Simulation summary

CaHf2MnN4 (Cmcm, #63) / r2SCAN / electronic DOS at the Fermi energy: 0.047 per eV per atom